Computed values

1. Ca2MgSn (Fm-3m), 119Sn Mössbauer parameters: r2SCAN Sn Mössbauer isomer shift with respect to CaSnO3 or SnO2 1.94 mm/s, quadrupole splitting ΔEQ of Sn 0.00 mm/s
2. ordered Ta4.5Nb0.5Se0.5S1.5 (P4mm): r2SCAN+rVV10 spectral extent of optical hyperbolicity 0.00 eV, mean ε2 over 800–2500 nm (interband only, no Drude term) 42
3. In0.5Ga0.5As/In0.9375Ga0.0625As0.5625P0.4375 on InP(001): HSE06+SOC conduction-band offset (In0.9375Ga0.0625As0.5625P0.4375 minus In0.5Ga0.5As) 0.028 eV, valence-band offset (In0.5Ga0.5As minus In0.9375Ga0.0625As0.5625P0.4375) 0.097 eV, calculated energy gap of In0.5Ga0.5As 0.652 eV, calculated energy gap of In0.9375Ga0.0625As0.5625P0.4375 0.778 eV
4. AlSiP (R3m), at 300 K: r2SCAN lattice thermal conductivity along the a axis 90 W m⁻¹ K⁻¹, phonon thermal conductivity along b 90 W m⁻¹ K⁻¹, c-axis phonon thermal conductivity kph 69 W m⁻¹ K⁻¹